compound & space group & theory & surface energy in the random phase approximation [J m-2] \\
\hline
La3MgN & Pm-3m & RPA on RPBE's orbitals, for r²SCAN+rVV10's lowest face & 0.88 \\